According to HSE06, the (010) surface of C32H28CaO14PbS4 (C2/m) (ending in 2 H over C2S, from the bulk band edges) has a surface IP of 5.82 eV.